Formula & Symmetry & Theory & Result \\
\hline
monoclinic Sr2InPuO6 & P2_1/c & DFT (r2SCAN) & n-type DOS effective mass 18 mₑ; electron effective density of states (Nc) at 300 K 1.9e+21 cm^-3; energy separation to the next conduction band of the same spin 0.00 eV; E_CBM(opposite spin) − E_CBM 0.48 eV; hole effective mass m_p* 4.9 mₑ; hole DOS effective mass 3.8 mₑ \\
trigonal Cs2GdYTe4 & P-3m1 & r2SCAN+rVV10 & n-type DOS effective mass 1.0 mₑ; electron effective density of states (Nc) at 300 K 2.6e+19 cm^-3; energy separation to the next conduction band of the same spin 0.02 eV; hole effective mass m_p* 0.72 mₑ; hole DOS effective mass 2.3 mₑ; effective density of states in the valence band at 300 K 8.9e+19 cm^-3 \\